[r2SCAN] GdWO4Cl [C2/m], absolute temperature 300 K: lattice thermal conductivity within one 100 nm grain (a) = 1.3 W/(m K), lattice thermal conductivity within one 100 nm grain (b) = 1.3 W/(m K), lattice thermal conductivity within one 100 nm grain (c) = 1.6 W/(m K)
[r2SCAN+rVV10] Zn2P2S6 [R-3], at 300 K: lattice thermal conductivity within one 100 nm grain (a) = 1.3 W/(m K), lattice thermal conductivity within one 100 nm grain (b) = 1.3 W/(m K), lattice thermal conductivity within one 100 nm grain (c) = 0.57 W/(m K)
[r2SCAN] Sm3NiGaS7 (samarium nickel gallium sulfide) [P63], absolute temperature 600 K: lattice thermal conductivity within one 100 nm grain (a) = 0.68 W/(m K), lattice thermal conductivity within one 100 nm grain (b) = 0.68 W/(m K), lattice thermal conductivity within one 100 nm grain (c) = 1.0 W/(m K)
[r2SCAN] HgZnS2 (mercury zinc sulfide) [Pmn21], absolute temperature 300 K: lattice thermal conductivity within one 100 nm grain (a) = 1.5 W/(m K), lattice thermal conductivity within one 100 nm grain (b) = 0.58 W/(m K), lattice thermal conductivity within one 100 nm grain (c) = 0.85 W/(m K)
[r2SCAN] Mg2ZnBN3 [P63/mmc], absolute temperature 300 K: lattice thermal conductivity within one 100 nm grain (a) = 23 W/(m K), lattice thermal conductivity within one 100 nm grain (b) = 23 W/(m K), lattice thermal conductivity within one 100 nm grain (c) = 8.4 W/(m K)
[r2SCAN+U] ScGeMoO6 [P42nm], absolute temperature 300 K: lattice thermal conductivity within one 100 nm grain (a) = 7.6 W/(m K), lattice thermal conductivity within one 100 nm grain (b) = 7.6 W/(m K), lattice thermal conductivity within one 100 nm grain (c) = 7.0 W/(m K)
[r2SCAN] Lu3AlO6 (lutetium aluminum oxide) [Cmc21], absolute temperature 300 K: lattice thermal conductivity within one 100 nm grain (a) = 3.2 W/(m K), lattice thermal conductivity within one 100 nm grain (b) = 2.8 W/(m K), lattice thermal conductivity within one 100 nm grain (c) = 4.3 W/(m K)
[r2SCAN] LaBO3 [Pnma], absolute temperature 300 K: lattice thermal conductivity within one 100 nm grain (a) = 2.9 W/(m K), lattice thermal conductivity within one 100 nm grain (b) = 3.3 W/(m K), lattice thermal conductivity within one 100 nm grain (c) = 3.2 W/(m K)